compound; symmetry; theory; electron mass (at 3° from [1−11]) [m_e]; electron mass (at 14° from b) [m_e]
C13H11NSSe; P-1; r2SCAN+rVV10; 3.5; 23